First-principles data

Cu alloyed with As (T = 700 K); r2SCAN; grain boundary segregation free energy: -0.600 eV; E_seg,min: -0.862 eV; misfit volume ΔV: 5.12 Å^3
C in Ag at 900 K; r2SCAN; grain boundary segregation free energy: -0.119 eV; E_seg,min: -0.491 eV; misfit volume ΔV: 10.6 Å^3
Co alloyed with Tl (T = 700 K); r2SCAN; grain boundary segregation free energy: -1.105 eV; E_seg,min: -1.479 eV; misfit volume ΔV: 10.810 Å^3
Cu alloyed with Ag (T = 650 K); r2SCAN; grain boundary segregation free energy: -0.363 eV; E_seg,min: -0.613 eV; misfit volume ΔV: 6.21 Å^3
Au alloyed with Br (T = 600 K); r2SCAN; grain boundary segregation free energy: -0.566 eV; E_seg,min: -0.760 eV; misfit volume ΔV: 8.765 Å^3